Computed values

1. NaGdP$_{2}$S$_{6}$ [P-1, no. 2]: r²SCAN Gd 5d PDOS per atom integrated over occupied states 1.7, Gd 4f PDOS per atom integrated over occupied states 7.1, occupied Gd 4f band centre relative to the VBM -4.48 eV, P 3p PDOS per atom integrated over occupied states 2.9, S 3p PDOS per atom integrated over occupied states 4.6, occupied S 3p band centre relative to the VBM -2.18 eV
2. LaMoO4 [C2/c], (110) surface, ending in La over O, from the bulk band edges: HSE VBM depth below vacuum 3.08 eV
3. cesium tetrafluoroaluminate [P-62m, no. 189], neutral Al monovacancy, in the aluminum-rich limit: r²SCAN energy of formation 17.32 eV
4. K$_{4}$BeP$_{2}$ [R-3m, no. 166]: r²SCAN r²SCAN energy gap without spin-orbit interaction 1.61 eV
5. zinc orthotitanate [P4$_{3}$22, no. 95], zinc 2p core state, reference: zinc, in space group 194: r²SCAN BE relative to the VBM 1019.54 eV, core-level binding energy shift -2.26 eV, initial-state shift -4.22 eV, core-level shift due to final-state effects 1.96 eV
6. Li8N2Te [I41md], Te on N's site: HSE (remark: further charges may be stable) (0/1+) defect level above the top of the valence band 3.36 eV, (0/1+) defect level below the bottom of the conduction band 0.03 eV
7. YIn$_{2}$BiSeS$_{3}$ [Pm, no. 6]: r2SCAN+rVV10 ΔH$_{f}$ -1.04 eV atom⁻¹
8. C$_{6}$H$_{9}$NO$_{5}$S [P2$_{1}$, no. 4]: r2SCAN+rVV10 bulk/shear modulus ratio 2.59, speed of sound (longitudinal) 4.41 km s⁻¹, transverse sound velocity 2.23 km s⁻¹, average sound velocity 2.50 km s⁻¹, Debye characteristic temperature 358 K, theoretical minimum κ$_{L}$ 1.1 W/m-K
9. CoAuS2 [R-3m], at 600 K: r²SCAN percentage ratio of third-order to harmonic forces under classical thermal sampling 19, four-phonon scattering as a percentage of all scattering of heat-carrying phonons 24, 100 × κ$_{C}$/(κ$_{P}$ + κ$_{C}$) 1
10. Sr$_{2}$Pt$_{3}$CuAl$_{4}$ [P-4m2, no. 115]: r²SCAN (remark: metallic, and in good metals electrons carry most of the heat) speed of sound (longitudinal) 4.05 km s⁻¹, transverse sound velocity 1.72 km s⁻¹, average sound velocity 1.94 km s⁻¹, Debye characteristic temperature 215 K, theoretical minimum κ$_{L}$ 0.57 W/m-K
11. KSnF5 [C2/c]: r²SCAN formation energy relative to the convex hull 10 meV atom⁻¹, cohesive energy of the solid 4.08 eV atom⁻¹, ρ$_{calc}$ 3.12 g/cc, ΔH$_{f}$ (incl. SOC) -2.865 eV atom⁻¹
12. RbNaLaBr$_{5}$ [C2/c, no. 15]: r2SCAN+rVV10 computed minimum direct band gap 4.31 eV
13. Hg$_{7}$ZnTe$_{8}$ [Amm2, no. 38], Al dopant on a Hg site (site 2 of 4), sublattice concentration 1/14: r²SCAN unit-cell parameter a 4.590 angstrom, lattice constant b 18.42 angstrom, c-axis lattice parameter 13.06 angstrom, mean dopant–neighbour distance over the 4 closest atoms 2.669 angstrom, relative change in volume per atom -0.114 %
14. Cs$_{6}$BiSbTe$_{6}$ [R3m, no. 160]: r²SCAN volume 49.2 Å3/atom
15. HfZrTiPd4As4 [Pm]: r²SCAN principal EFG component V$_{zz}$ at the Hf site -8.34 ×10²¹ V/m², (V$_{xx}$ − V$_{yy}$)/V$_{zz}$ at the Hf site 0.05, magnitude of the Hf quadrupole coupling constant 680 MHz, highest zero-field quadrupole resonance frequency of the Hf nuclei 146 MHz, principal EFG component V$_{zz}$ at the Zr site -3.03 ×10²¹ V/m², (V$_{xx}$ − V$_{yy}$)/V$_{zz}$ at the Zr site 0.02
16. CoRh$_{4}$Ti$_{5}$ [P4/mmm, no. 123]: PET-OMat-S (machine-learned potential) softest optical mode frequency at q = 0 (negative if unstable) 52.01 cm-1
17. CaLaFeTiO$_{6}$ [Pc, no. 7]: r2SCAN+U (remark: without LO-TO splitting) highest Γ-point phonon frequency 747 cm-1
18. MnAuAl2 [P4/mmm]: r²SCAN largest sphere-integrated spin magnetic moment 3.09 μB
19. AgCuRhTiO$_{4}$ [C2/m, no. 12]: r2SCAN+U (remark: the magnetic order is undecided) net magnetic moment μ 0.05 μB/atom
20. BiMgNi$_{2}$O$_{6}$ [R3, no. 146]: r2SCAN+rVV10 (remark: the crystal is unstable) energy released on reaction with solid magnesium 6.87 eV per Mg atom
21. FeNi$_{6}$Cu [P-6m2, no. 187]: r²SCAN magnetic moment on the iron atom 3.16 μB
22. La$_{2}$Rh$_{2}$AsPO$_{2}$ [P4mm, no. 99]: r²SCAN saturation magnetization 0.049 T, spin polarization ratio at the Fermi level 35 %
23. chalcopyrite InAlAs2 [I-42d]: r2SCAN+rVV10 G 36.1 GPa, Young's modulus 92.2 GPa, Poisson's ratio 0.28, ρ$_{calc}$ 4.81 g/cc, bulk modulus 68.7 GPa, universal anisotropy factor A$_{U}$ 0.59
24. Ti$_{3}$RuAl$_{2}$ [P4/mmm, no. 123]: HSE volume 15.7 Å3/atom
25. Ba2SrYSe4 [P2/m]: r2SCAN+rVV10 unscreened free-electron (Drude) plasma energy 3.16 eV, lowest bare plasma energy over all polarisations 3.00 eV, lowest plasmon energy ħω_pl 1.38 eV, interband absorption onset energy 0.72 eV, above-plasmon transparency window width 1.91 eV, opaque-surface solar absorptance α$_{sol}$ 71 %
26. Mg$_{3}$Pd$_{4}$Ag [R-3m, no. 166]: r²SCAN principal EFG component V$_{zz}$ at the Ag site -0.66 ×10²¹ V/m², (V$_{xx}$ − V$_{yy}$)/V$_{zz}$ at the Ag site 0.00
27. BaSrCo$_{4}$O$_{8}$ [P-31m, no. 162]: r²SCAN (remark: not the ground state) ρ$_{calc}$ 4.779 g/cc, ⟨d$_{NN}$⟩ 1.967 angstrom, unit-cell parameter a 5.391 angstrom, c-axis lattice parameter 8.127 angstrom, Co-site bond length averaged over the 4 nearest neighbours 1.848 angstrom
28. cubic molybdenum hexafluoride: r2SCAN+rVV10 energy offset between the first and second valence bands 0.00 eV
29. IrSbS [Pbca, no. 61], 193Ir Mössbauer spectroscopy: r²SCAN Ir isomer shift δ (vs. Ir metal) -0.64 mm/s
30. Cs$_{2}$SnCl$_{6}$(100)/SrMoO$_{4}$(001) interface: r2SCAN+rVV10 with HSE06 band edges valence band offset of Cs$_{2}$SnCl$_{6}$ with respect to SrMoO$_{4}$ 0.79 eV, conduction band offset of Cs$_{2}$SnCl$_{6}$ with respect to SrMoO$_{4}$ -0.47 eV
31. CdCuZn$_{2}$ [P4/mmm, no. 123]: GGA-PBEsol softest optical mode frequency at q = 0 (negative if unstable) 81.73 cm-1
32. Sr$_{2}$Pd$_{15}$Bi$_{2}$ [R-3m, no. 166]: r²SCAN unscreened free-electron (Drude) plasma energy 2.21 eV, lowest bare plasma energy over all polarisations 2.16 eV, −ε′/ε″ (633 nm) 0.31, opaque-surface solar absorptance α$_{sol}$ 36 %, visible light transmittance of a 10 nm film 23 %, hyperbolic bandwidth 0.00 eV